cubic ScN: calculated and measured properties

Direct gap: experiment: 2.1 eV (smallest direct gap, rock-salt) | calculated: HSEsol 1.94 eV; MS2 1.22 eV; HSE06+D3(BJ) 2.02 eV; PBE0 2.68 eV; MN12-SX 2.30 eV; r2SCAN meta-GGA 1.29 eV; r2SCAN0 2.96 eV; GW (G0W0@PBE) 1.78 eV; SCAN 1.30 eV; GW (G0W0@r2SCAN) 2.11 eV; r2SCAN+D3(BJ)-ATM 1.28 eV; HSE06 hybrid DFT 2.01 eV; BEEF-vdW 1.00 eV; r2SCAN+D3(BJ) 1.27 eV
Thermal expansion at 300 K: experiment: 8.4 10⁻⁶/K (face-centred cubic, 293 to 1343 K) | calculated: DFT (PBEsol) 7.639 10⁻⁶/K; PET-OMAD-S (machine-learned potential) 7.902 10⁻⁶/K; r2SCAN, quasi-harmonic to first order 8 10⁻⁶/K; fully quasi-harmonic phonons in HSE06 (with r2SCAN's k-mesh correction) 8.1 10⁻⁶/K; r2SCAN meta-GGA 7.9 10⁻⁶/K; DFT-LDA 7.045 10⁻⁶/K; first-order quasi-harmonic phonons in HSE06 (with r2SCAN's k-mesh correction) 7.8 10⁻⁶/K; PBEsol, quasi-harmonic to first order 8.1 10⁻⁶/K; DFT (PBE) 8.431 10⁻⁶/K
Entropy at 300 K: experiment: 29.7 J/(mol K) (standard entropy, 298.15 K) | calculated: DFT (PBEsol) 29.7 J/(K mol ScN); DFT (PBE) 31.18 J/(K mol ScN); r2SCAN meta-GGA 29.7 J/(K mol ScN); PET-OMAD-S (machine-learned potential) 29.6 J/(K mol ScN); DFT-LDA 28.48 J/(K mol ScN)
Heat capacity at 300 K: experiment: 37 J/(mol K) (heat capacity); 37.1 J/(mol K) (heat capacity, 298.15 K) | calculated: DFT (PBE) 38.78 J/(K mol ScN); PET-OMAD-S (machine-learned potential) 37.82 J/(K mol ScN); DFT (PBEsol) 38.1 J/(K mol ScN); r2SCAN, quasi-harmonic to first order, at constant pressure, with the electrons' part, if any 38.2 J/(K mol ScN); DFT-LDA 37.5 J/(K mol ScN); r2SCAN meta-GGA 37.96 J/(K mol ScN); PBEsol, quasi-harmonic to first order, at constant pressure, with the electrons' part, if any 38.4 J/(K mol ScN); first-order quasi-harmonic phonons in HSE06 (with r2SCAN's k-mesh correction) 38 J/(K mol ScN)